| Crystal | Symmetry | System | Method | Result |
|---|---|---|---|---|
| Si₃GeTe₄I₄ | P1 | (010) plane strained biaxially by -0.75% | vdW-DF-cx | calculated direct band gap 0.669 eV |
| strontium zinc gallium germanide Sr₂ZnGa₄Ge₃ | P-4m2 | - | r2SCAN | E_f -0.36 eV per atom |
| Li3Cu4CrO8 | C2/m | - | r2SCAN+U | magnetic moment at the Cr site 1.98 Bohr magnetons |
| 9R-BaRuO3 | R-3m | Rb substituting for Ba (site 1 of 2), 11.1% Rb | r2SCAN | density of states N(E) averaged over approximately EF ± 0.4 eV 0.585 states/eV per atom |